Simulation summary

| Crystal | Space group | Method | Remark | Result |
|---|---|---|---|---|
| SrNi4Si | Pnma | r²SCAN | - | cell volume V 356.4 Å³; number of formula units Z 4 |
| Ti$_2$Al | Cmcm | GGA-PBEsol | - | cell volume V (Z = 4) 193.7 Å³ |
| Al$_2$HfS$_5$ | R3m | r2SCAN+rVV10 | - | cell volume V (hexagonal axes, Z = 6) 996.0 Å³ |
| HfZrTi$_4$N$_6$ | C2 | DFT-LDA | - | cell volume V 239.5 Å³; number of atoms in the cell 24; volume per atom 9.980 Å³ |
| ZrNiGe | P6$_3$mc | GGA-PBE | - | cell volume V (Z = 2) 96.72 Å³ |
| CsBiGeS$_4$ | P2$_1$/c | RPBE | - | cell volume V (Z = 4) 985.9 Å³ |
| Ba3FeMo2O9 | P4mm | r²SCAN | - | cell volume V 199.5 Å³; number of atoms in the cell 15 |
| RuO2 | P42/mnm | GGA-PBEsol | - | cell volume V (Z = 2) 61.68 Å³ |
| AlTi$_3$N$_5$ | I4$_1$/amd | r²SCAN | - | cell volume V 1475 Å³; number of formula units Z 16 |
| Zr$_3$Fe$_2$Si$_4$ | C2/m | r²SCAN | - | cell volume V (Z = 2) 280.8 Å³; volume per atom 15.60 Å³ |
| CdHgSTe | P4/mmm | SevenNet-0 (machine-learned potential) | - | cell volume V (4 atoms) 103.2 Å³ |
| CsSCN | Pnma | PBE+D3 | - | cell volume V 425.0 Å³; number of formula units Z 4 |
| PuSi | F$\bar{4}$3m | GAM | not the ground state | cell volume V 291.0 Å³; number of formula units Z 4; volume per atom 36.38 Å³ |
| Na$_2$In$_2$SiSe$_6$ | Cc | r2SCAN+rVV10 | - | cell volume V (44 atoms) 1229 Å³ |
| TlCuPuSe$_2$S | P2$_1$/m | r2SCAN+rVV10 | - | cell volume V 312.2 Å³; number of atoms in the cell 12; volume per atom 26.02 Å³ |
| Pb$_2$HfSnO$_6$ | P4/mmm | GGA-PBE | - | cell volume V (10 atoms) 142.2 Å³ |